DFT results

## Ba2Pd5As3 [Ibam]
r2SCAN results
total spin moment: 0.00 μB/formula unit

## Fe2Pt3Ni [P4/mmm]
r2SCAN results
net magnetic moment: 8.36 μB/formula unit

## NaTi3Sb5 [P6/mmm]
r²SCAN+rVV10 results
net magnetic moment: 0.00 μB per formula unit

## In18Mo2SeO36 [P-3]
HSE06 results
total spin moment per formula unit: 0.00 μB

## Co3PdPt12 [P4/mmm]
r2SCAN results
magnetic moment: 9.66 μB per formula unit

## CuPdP2O7 [C2]
r²SCAN+U results
net moment: 0.00 μB/formula unit

## Fe5Pt3 [C2/m]
r2SCAN results
net magnetic moment: 16.47 μB per formula unit

## NpC6 [P4/mmm]
r2SCAN results
remark: not the ground state
net magnetic moment: 0.00 μB per formula unit

## TaSi2P4 [R3m]
optB86b-vdW results
total spin moment: 0.00 μB/formula unit

## Ac2Cu2O5 [P4/mbm]
r2SCAN results
net moment per formula unit: 0.00 μB

## vanadium ditelluride (VTe2) [P-6m2]
r²SCAN+rVV10 results
remark: other calculations of this phase find no net moment
total spin moment: 1.00 μB/formula unit

## CoGa4 [R-3m]
r²SCAN+rVV10 results
magnetic moment per formula unit: 0.00 μB

## Ni3Ag4 [I4/mmm]
LDA (VWN) results
remark: doubtful: the run may have ended in a false, metastable or unconverged electronic or spin state
total magnetic moment per formula unit: 0.00 μB

## CoSc3N [Pm-3m]
SCAN results
remark: another spin order may be lower
magnetic moment per formula unit: 2.11 μB

## Ag2Mn2Ge2O7 [Ama2]
r2SCAN results
total magnetic moment: 0.00 μB/formula unit

## CsPuGeTe3 [P21/m]
r²SCAN+rVV10 results
total spin moment: 5.00 μB/formula unit